Calculated properties

crystal	theory	result
TaC (001) (rock salt structure)/Fe (110) interface	r2SCAN+rVV10	work of separation 3.40 J/m²; work of adhesion (at most twice the metal's surface energy) 3.40 J/m²; contact angle 79 degrees; spacing 2.04 Å
YGe (111)/Pt₂Te₃ (0001) stack	r2SCAN+rVV10	work of separation 0.89 J/m²; shortest distance across 2.70 Å; contact potential -0.90 eV
AgGaTe₂ (110)/GaSb (110) stack	r2SCAN+rVV10	work of separation 1.00 J/m²; shortest distance across 2.64 Å; interface dipole 0.08 eV
Im-3m Li(110) on Pm-3m MgAu(110)	r2SCAN+rVV10	work of separation 1.63 J/m²; shortest distance across 2.53 Å; contact potential -0.904 eV